First-principles data

formula & space group & case & theory & result \\
\hline
orthorhombic InSnGeAs & Pmn21 & - & r2SCAN+rVV10 & bulk elastic modulus 57 GPa \\
orthorhombic YCoGe (101) surface & Pnma & top layer YGe, then Y & r²SCAN & Δz of surface Ge (positive away from the slab center) -0.08 angstrom; Δz of surface Y (positive away from the slab center) -0.06 angstrom \\
Sr2CrPt3As4 & P-4m2 & - & r²SCAN & density of states at the Fermi energy including spin-orbit interaction 0.31 per eV per atom \\
orthorhombic Rh4Al21 & Cmce & - & r²SCAN & ħω_p 2.20 eV; rms electron group velocity at E_F 3.81 ×10⁵ m/s; ρ·λ 42.5 ×10⁻¹⁶ Ω m²; ω_p,min 1.04 eV; ω_p,max 2.65 eV; resistivity–mean free path product along the best axis 30.1 ×10⁻¹⁶ Ω m² \\